Simulation summary

| crystal | space group | theory | remark | result |
|---|---|---|---|---|
| indium aluminum nitride (In₃AlN₄) | Pm, #6 | GFN1-xTB (tight binding) | - | unit-cell volume 255.7 Å³; number of atoms in the cell 16 |
| RbIn2IBr2 | I4/mmm | PBEsol | - | unit-cell volume 467.5 Å³; number of formula units Z 2 |
| Mg₂Zn₅S₅Se₂ | R3m, #160 | PET-OMat-S (machine-learned potential) | - | unit-cell volume (hexagonal axes) 923.8 Å³; number of atoms in the cell 42 |
| LuCuSeS | P3m1 | r2SCAN | - | unit-cell volume 83.88 Å³; number of formula units Z 1 |
| Ba2NiSeO6 | Fm-3m | HSE06 | not the ground state | unit-cell volume 498.1 Å³; number of atoms in the cell 40 |
| magnesium vanadium oxide (MgV₄O₁₀) | Amm2, #38 | r²SCAN+U | - | unit-cell volume (30 atoms) 405.0 Å³ |
| Hf-Mn-Sn compound HfMnSn₂ | Pnnm, #58 | r2SCAN | - | unit-cell volume (48 atoms) 977.8 Å³ |
| AgHgSiF₇ | I2₁2₁2₁, #24 | r2SCAN | - | unit-cell volume 533.2 Å³; number of atoms in the cell 40 |
| Co-In-Al compound Co₄In₃Al₇ | P6₃/mmc, #194 | PBE | - | unit-cell volume 427.6 Å³; number of formula units Z 2 |
| Na | I4/mmm, #139 | PET-OMAD-S (machine-learned potential) | - | unit-cell volume 72.48 Å³; number of atoms in the cell 2 |
| Rh-Cu-Be compound RhCuBe₂ | Fm-3m, #225 | r2SCAN | - | unit-cell volume 160.3 Å³; number of atoms in the cell 16 |
| strontium hafnium tantalum nitride (Sr₃Hf₂Ta₂N₈) | C2/m, #12 | r2SCAN | - | unit-cell volume 429.3 Å³; number of formula units Z 2 |
| Tm-Mg-Ni-In compound Tm₂MgNi₄In | Pmm2, #25 | PBEsol | - | unit-cell volume 134.3 Å³; number of formula units Z 1 |
| tantalum tungsten nitride (Ta₅W₃N₈) | C2/m, #12 | SG4 | - | unit-cell volume 330.7 Å³; number of atoms in the cell 32 |
| NiPbO3 | R-3 | PBEsol | - | unit-cell volume (hexagonal axes, Z = 6) 437.3 Å³ |
| calcium beryllium oxide (CaBe₃O₄) | P-62c, #190 | r2SCAN | - | unit-cell volume (Z = 2) 155.8 Å³ |